First-principles data

Q: What does GGA-PBE give for SrSi2 [P-3m1]?
A: The unit-cell volume is 71.03 Å³ and the number of atoms in the cell is 3.

Q: What does r2SCAN meta-GGA give for LaPdSiN [P4/nmm]?
A: The unit-cell volume (8 atoms) is 133.9 Å³ and the volume per atom is 16.74 Å³.

Task: estimate the r2SCAN meta-GGA result for orthorhombic Ca$_8$PdAu$_5$Zn$_2$ [No. 42].
Answer: unit-cell volume 1614 Å³ and number of atoms in the cell 64

Task: estimate the rev-vdW-DF2 result for hexagonal ZnSnS$_2$ [No. 187].
Answer: unit-cell volume (Z = 2) 220.5 Å³ and volume per atom 27.56 Å³

Q: What does SevenNet-0 (machine-learned potential) give for Ba3InO [Pm-3m]?
A: The unit-cell volume is 170.4 Å³, the number of atoms in the cell is 5 and the volume per atom is 34.08 Å³.

Q: What does r2SCAN meta-GGA give for tetragonal Ca$_2$HgZnS$_4$ [No. 121]?
A: The unit-cell volume is 423.8 Å³ and the number of formula units Z is 2.

Task: estimate the r2SCAN+rVV10 result for Cd3Zn2SeTe4 [I-4m2].
Answer: unit-cell volume 612.0 Å³ and number of atoms in the cell 20

Q: What does r2SCAN meta-GGA give for cubic La$_3$Sb [No. 221]?
A: The unit-cell volume is 125.4 Å³ and the number of formula units Z is 1.

Task: estimate the r2SCAN meta-GGA result for Zr2CoNi [Fm-3m].
Answer: unit-cell volume (Z = 4) 263.0 Å³

Task: estimate the r2SCAN+U result for YPu3O8 [R-3m].
Answer: unit-cell volume (hexagonal axes, 36 atoms) 465.5 Å³ and volume per atom 12.93 Å³

Q: What does HSE06 hybrid DFT give for orthorhombic ordered GaP$_{0.5}$Sb$_{0.5}$ [No. 26]?
A: The unit-cell volume (8 atoms) is 194.7 Å³ and the volume per atom is 24.34 Å³.

Task: estimate the MS1 result for orthorhombic AlBP$_2$ [No. 26].
Answer: unit-cell volume (8 atoms) 126.9 Å³

Q: What does r2SCAN+rVV10 give for orthorhombic Ca$_2$SnGeTe$_4$ [No. 65]?
A: The unit-cell volume is 489.3 Å³ and the number of formula units Z is 2.

Q: What does GGA-PBEsol give for trigonal Zr$_6$N$_2$O [No. 162]?
A: The unit-cell volume (Z = 1) is 143.0 Å³.

Q: What does PET-OMat-S (machine-learned potential) give for β-Mn$_2$V$_2$O$_7$?
A: The unit-cell volume is 293.2 Å³, the number of atoms in the cell is 22 and the volume per atom is 13.33 Å³.

Task: estimate the GGA-PBEsol result for Sr3P4 [Fdd2].
Answer: unit-cell volume (Z = 8) 1411 Å³